Simulation summary

vdW-DF2 predicts that LuAlCO in P63mc has a unit cell volume of 107.7 Å³, a number of formula units Z of 2 and a volume per atom of 13.47 Å³.
SevenNet-0+D3(BJ) (machine-learned potential) gives CSiO4 in F222 a unit cell volume of 510.9 Å³, a number of atoms in the cell of 48 and a volume per atom of 10.64 Å³.
vdW-DF3-opt2 predicts that MnSn2 in I4/mcm has a unit cell volume of 233.0 Å³, a number of formula units Z of 4 and a volume per atom of 19.42 Å³.
GFN1-xTB (tight binding) predicts that B3 BeTe has a unit cell volume (8 atoms) of 171.3 Å³.
rVV10 gives B2NP in Amm2 a unit cell volume of 308.2 Å³, a number of formula units Z of 6 and a volume per atom of 12.84 Å³.
r2SCAN+rVV10 gives K2HgO2 in I4/mmm a unit cell volume of 206.5 Å³ and a number of formula units Z of 2.
r2SCAN predicts that HoCu4In in F-43m has a unit cell volume of 364.8 Å³, a number of atoms in the cell of 24 and a volume per atom of 15.20 Å³.
CHGNet 0.3.0 (machine-learned potential) gives Si in Ia-3 a unit cell volume (16 atoms) of 301.6 Å³.
r2SCAN gives TmRhGe in Pnma a unit cell volume (Z = 4) of 216.1 Å³.
r2SCAN+rVV10 predicts that SnNb2O6 in P-31m has a unit cell volume (9 atoms) of 123.5 Å³.
HISS gives AgAu5Zn2 in I4/mmm a unit cell volume (16 atoms) of 266.9 Å³.
r2SCAN gives MgNi2O3 in I4/mmm a unit cell volume of 109.4 Å³ and a number of atoms in the cell of 12.
mBEEF gives Sr2YInTe4 in P2/m a unit cell volume of 287.7 Å³ and a number of formula units Z of 1.
r2SCAN predicts that Ge5Si3 in Cm has a unit cell volume of 346.4 Å³ and a number of formula units Z of 2.
r2SCAN gives Ba2PdTeO6 in I4/m a unit cell volume (20 atoms) of 291.0 Å³.
r2SCAN gives SrCu3Si2 in P6/mmm a unit cell volume (Z = 1) of 96.18 Å³.
PET-OMat-S (machine-learned potential) predicts that MgGeP2 in I-42d has a unit cell volume of 361.2 Å³ and a number of atoms in the cell of 16.
r2SCAN+rVV10 predicts that Ruddlesden–Popper Ba3Sn2O7 has a unit cell volume of 367.9 Å³ and a number of formula units Z of 2.
r2SCAN+U+rVV10 gives Mn2H2I7 in P1 a unit cell volume (Z = 1) of 355.1 Å³.
PBE gives In3AsSb2 in P3m1 a unit cell volume of 207.8 Å³ and a number of atoms in the cell of 6.
PBE+U predicts that CsK2Ni2O4 in Cmcm has a unit cell volume (Z = 4) of 633.6 Å³.
GFN1-xTB (tight binding) predicts that PdCo3Si4 in R3 has a unit cell volume (hexagonal axes, Z = 3) of 294.9 Å³.
r2SCAN+rVV10+SOC predicts that Ge2BiInS5 in P3m1 has a unit cell volume (18 atoms) of 403.2 Å³.
HSE06 gives ZrCoGe in Cmc21 (remark: doubtful: the cell isn't fully relaxed) a unit cell volume (Z = 4) of 185.8 Å³.